First-principles data

Formula; Symmetry; Functional; Result
bismuth trisulfide (Bi₂S₃); P31c, trigonal; r2SCAN; unit cell volume (20 atoms) 535.0 Å³
BRu₆Sc₂; Fm3̄m, cubic; PBEsol; "unit cell volume 500.9 Å³; number of formula units Z 4; volume per atom 13.92 Å³"
K₂O₇Sb₂Sr; I4/mmm, tetragonal; PBEsol; "unit cell volume (24 atoms) 342.8 Å³; volume per atom 14.28 Å³"
C₅Nb₄SiW₂; P3m1, trigonal; r2SCAN; unit cell volume (Z = 1) 143.0 Å³